DFT results

| Crystal | Space group | Case | Method | Remark | Result |
|---|---|---|---|---|---|
| Sc₂Pt₄AlGe | Amm2 | neutral aluminum antisite on the platinum site (next to 2 Al, 1 Ge, 4 Pt and 4 Sc), 24-atom cell | r2SCAN | - | avg. 1NN radial relaxation around the defect (+ outward, − inward) -0.027 Å; maximum host-atom displacement 0.309 Å |
| SrCaMg₄Pt₂ | Amm2 | - | r2SCAN | - | absorption cross section per unit volume of a small sphere in water from 400 to 700 nm 31 μm²/μm³; absorption cross section per unit volume of a small sphere in water from 700 to 1350 nm 5.3 μm²/μm³ |
| Tl₂Cd₃Cl₈ | C2/m | - | r2SCAN+rVV10 | - | Tl 6s electron count per atom (filled states) 2.0; occupied Tl 6s band centre relative to the VBM -2.77 eV; Tl 6p electron count per atom (filled states) 0.7; Cd 4d electron count per atom (filled states) 10; occupied Cd 4d band centre relative to the VBM -6.96 eV; Cl 3p electron count per atom (filled states) 5.6 |
| VSnPtS₆ | Cm | - | OFR2 | doubtful: it includes the strain energy of another functional's geometry | E_f -0.61 eV atom⁻¹ |